Computed values

RPBE run on InAlP2 (I-42d) finished: unit cell volume = 383.5 Å³, number of formula units Z = 4